Cd4BeS5 (I-4), (210) surface, ending in S over Cd4BeS3 by r²SCAN => isotropic part of the surface stress tensor (positive for tension) 0.1 N/m
La2TeF4(0001) surface (No. 166), F-terminated, with F and La beneath by r²SCAN => isotropic part of the surface stress tensor (positive for tension) 2.2 N/m